We ran DFT-r2SCAN on CaMn4P2 [Cmmm, no. 65] and found that its G is 30.7 GPa, its E is 80.2 GPa, its lateral contraction ratio ν is 0.31, its crystallographic density D_x is 4.70 g/cm^3, its bulk modulus B is 67.6 GPa and its universal anisotropy index (5G_V/G_R + K_V/K_R − 6) is 2.5.